DFT results

r2SCAN+rVV10 run on Sr4SbPO (space group I4mm) finished: electron effective mass in the ab plane = 0.22 mₑ, electron effective mass m_e* along the c direction = 0.96 mₑ